- BaY2Si2O7F2 (P-1), interstitial H, in the growth that favours it most: r²SCAN with HSE06 band edges formation energy (EF = Eg/2) 1.51 eV
- BaBi2O4 (C2/m): the study of doping limits (r²SCAN+rVV10, against HSE06's band edges) n-type pinning energy below the CBM 0.57 eV
- a-Al0.7Ti0.3O1.41N0.16/GaN: dielectric-dependent PBE0 (remark: a learned potential made the glass) calculated Eg of the dielectric 5.374 eV
- Al2Au8Ge (C2/m): r²SCAN mean atoms-in-molecules (AIM) basin volume for Au 20.3 Å^3, mean atoms-in-molecules (AIM) basin volume for Al 6.2 Å^3, mean atoms-in-molecules (AIM) basin volume for Ge 15.4 Å^3
- Au2F8Pd (C2/m): r²SCAN+rVV10 shifted to the HSE06 gap refractive index at 589 nm in a direction 28° from the a axis 1.32, b-axis refractive index at 589 nm 2.36, index of refraction at 589 nm for light polarized 40° from the c-axis 2.57
- C14H15Cl2HgN3 (P-1): r²SCAN+rVV10 mean atoms-in-molecules (AIM) basin volume for N 12.9 Å^3, mean atoms-in-molecules (AIM) basin volume for H 6.3 Å^3, mean atoms-in-molecules (AIM) basin volume for Hg 22.6 Å^3, mean atoms-in-molecules (AIM) basin volume for C 9.8 Å^3, mean atoms-in-molecules (AIM) basin volume for Cl 33.6 Å^3
- C4O3Ti8 (C2/m), (010) face, top layer Ti4C2O2, then Ti4C2O: r²SCAN work function Φ 3.28 eV
- tricopper silicide (Cmmm): r²SCAN Im ε_inter at ħω = 3 eV 9.0, Im ε_inter at ħω = 5 eV 8.1
- FeMoP2 (P6_3/mmc): r²SCAN (remark: metallic, and in good metals electrons carry most of the heat) K/μ 1.43, compressional wave velocity 7.42 km/s, transverse elastic wave velocity vt 4.47 km/s, Debye sound velocity vD 4.94 km/s, Debye temperature 619 K, κL,min 1.6 W/(m·K)
- Al2B2GaP5 (R3m): PET-MAD-S 1.6 (machine-learned potential) (remark: without LO-TO splitting) highest-frequency Γ mode without LO–TO splitting 753 1/cm
- Mg2TaS3 (P-3m1): GGA-PBEsol enthalpy of formation -1.07 eV per atom
- NaBaHgBi (F-43m): HSE calculated smallest valence-to-conduction band separation at the same k-point 1.10 eV
- B4Sc (P4/mbm): r²SCAN Im ε_inter at ħω = 0.5 eV 51, Im ε_inter at ħω = 0.75 eV 38, Im ε_inter at ħω = 1 eV 23, Im ε_inter at ħω = 1.25 eV 13, Im ε_inter at ħω = 1.5 eV 9.0, Im ε_inter at ħω = 2 eV 10
- CuF6Nb (Fm-3m), hole transport: r²SCAN + SOC (remark: The undoped crystal's own electrons and holes change the coefficient by 10 μV/K or more up to 10¹⁹ per cm³ at 600 K and up to 10²⁰ at 900 K, and the second set's often at heavier doping and lower temperature too. Those values hang on the gap, and on giving electrons and holes the same relaxation time. r2SCAN usually makes a gap too narrow. HSE06 gives these bands a gap of 1.89 eV) Seebeck coefficient S at T = 600 K and doping concentration 1e+18 cm⁻³ 412 μV/K, Seebeck coefficient S at T = 600 K and doping concentration 1e+19 cm⁻³ 494 μV/K, Seebeck coefficient S at T = 600 K and doping concentration 1e+20 cm⁻³ 473 μV/K, Seebeck coefficient S at T = 600 K and doping concentration 1e+21 cm⁻³ 278 μV/K
- P2S2SiV2 (P-6m2): LDA N(E) within ~0.2 eV of EF 0.445 states/eV per atom
- AuBa2Zn (P4/mmm): r²SCAN reflectance dip wavelength 580 nm, reflectance at the dip 40 %